Formula, Symmetry, Theory, Result
Ba4Pb3Ti4Nb4O24, P-42m, r2SCAN, unit cell volume 513.6 Å³; number of atoms in the cell 39; volume per atom 13.17 Å³
Ta5Ni2C3, "I4/mmm, tetragonal", r2SCAN, unit cell volume (20 atoms) 249.2 Å³
Ca2Mg2In, "I4/mmm, tetragonal", r2SCAN, unit-cell volume (10 atoms) 282.0 Å³; volume per atom 28.20 Å³
rock-salt KBr, Fm-3m, PBEsol, volume of the unit cell 281.7 Å³; number of atoms in the cell 8
PtAg5, "P-62m, hexagonal", r2SCAN, volume of the conventional unit cell (Z = 1) 101.3 Å³; volume per atom 16.89 Å³
BeHg3TeS3, "Amm2, orthorhombic", PBEsol, unit cell volume 390.0 Å³; number of atoms in the cell 16
MoAu2, Fd-3m, PBEsol, unit cell volume 410.3 Å³; number of atoms in the cell 24; volume per atom 17.10 Å³
NiS, "Fm-3m, cubic", PET-OMat-S (machine-learned potential), cell volume 105.6 Å³; number of formula units Z 4